Computed values

| Formula | Symmetry | Method | Remark | Result |
|---|---|---|---|---|
| Ge3SiC | Cm | SevenNet-l3i5 (machine-learned potential) | - | unit cell volume 356.9 Å³; number of formula units Z 4 |
| In3Ga3S3TeSe2 | P31m | HSE06+D3(BJ) | - | unit cell volume 303.3 Å³; number of atoms in the cell 12 |
| Pb2Ge5C | P3m1 | GGA-PBE | - | unit cell volume 204.2 Å³; number of formula units Z 1 |
| PbTa2O6 (lead metatantalate) | C2/c | GGA-PBE | - | unit cell volume (36 atoms) 491.0 Å³ |
| BiSbTe2Br2 | Pm | rVV10 | - | unit cell volume (Z = 1) 214.4 Å³ |
| Pd (palladium) | - | GGA-PBEsol | - | unit cell volume (4 atoms) 58.08 Å³ |
| CaCuO2 | Cmmm | GGA-PBEsol | - | unit-cell volume 184.6 Å³; number of formula units Z 4 |
| chalcopyrite cadmium germanium phosphide | - | r²SCAN | - | cell volume V (16 atoms) 359.4 Å³; volume per atom 22.46 Å³ |
| Li2CuO2 (lithium cuprate) | C2/c | SevenNet-0 (machine-learned potential) | - | unit cell volume (Z = 4) 214.5 Å³ |
| YCoCu | Imma | r²SCAN | - | cell volume V (Z = 4) 193.2 Å³ |
| rock-salt cesium hydride | Fm-3m | r²SCAN | - | unit-cell volume (Z = 4) 259.9 Å³; volume per atom 32.48 Å³ |
| Tl2CdSnSe4 | I-42m | HSEsol | - | cell volume V 437.9 Å³; number of atoms in the cell 16 |
| Na6CO | P-6m2 | SevenNet-l3i5 (machine-learned potential) | - | unit cell volume (8 atoms) 141.9 Å³ |
| Cs7BiTe | Amm2 | rev-vdW-DF2 | - | unit cell volume (18 atoms) 1139 Å³ |
| HfS2 (hafnium disulfide) | P42/nmc | LDA | - | conventional cell volume 115.6 Å³; number of atoms in the cell 6; volume per atom 19.26 Å³ |
| SiGe3N4O2 | P1 | GGA-PBE | - | volume of the conventional unit cell 137.5 Å³; number of formula units Z 1 |
| TaNbN | P3m1 | GGA-PBEsol | - | unit cell volume 39.90 Å³; number of atoms in the cell 3 |
| RbBaB3O6 | P6322 | r²SCAN | - | volume of the unit cell (22 atoms) 311.7 Å³ |
| alpha-SnO | P4/nmm | PBE+D3(BJ) | - | unit-cell volume 69.25 Å³; number of atoms in the cell 4 |
| CuAgZnGeS4 | I-4 | MS-B86bl | - | unit cell volume 325.5 Å³; number of atoms in the cell 16; volume per atom 20.34 Å³ |
| Nb5Si | Cmmm | PET-OMAD-S (machine-learned potential) | - | unit cell volume 201.0 Å³; number of formula units Z 2 |
| TiCu2Al | P4/mmm | r²SCAN | - | cell volume V 54.21 Å³; number of formula units Z 1 |
| Ba2AlSiP | P21/m | GGA-PBEsol | - | unit cell volume (10 atoms) 312.6 Å³; volume per atom 31.26 Å³ |
| Ge2In2STe4 | P-3m1 | LDA | - | cell volume V 237.9 Å³; number of formula units Z 1 |
| InGa3P3Sb | Pmm2 | GGA-PBE | - | unit-cell volume 193.3 Å³; number of formula units Z 1; volume per atom 24.16 Å³ |
| MgCdZn2S4 | I-42m | r²SCAN | - | volume of the conventional unit cell 346.9 Å³; number of formula units Z 2 |
| ordered MgHfZr0.5Ti0.5O5 | Cm | MACE-MPA-0 (machine-learned potential) | - | volume of the unit cell 423.0 Å³; number of atoms in the cell 32 |
| NiRu2Al3 | P-3m1 | LDA | - | unit cell volume (6 atoms) 74.19 Å³ |
| NbMn4Co | F-43m | HSE | doubtful: the cell isn't fully relaxed | unit-cell volume (24 atoms) 409.6 Å³; volume per atom 17.07 Å³ |
| HfNbO4 | P-4m2 | BLYP | - | volume of the unit cell 69.40 Å³; number of atoms in the cell 6; volume per atom 11.57 Å³ |
| Th3PN3 | R3m | r²SCAN | - | cell volume (hexagonal axes, 21 atoms) 403.0 Å³ |
| MgZnO2 | Cm | rigid-ion Morse (force field) | - | volume of the conventional unit cell 284.4 Å³; number of formula units Z 6; volume per atom 11.85 Å³ |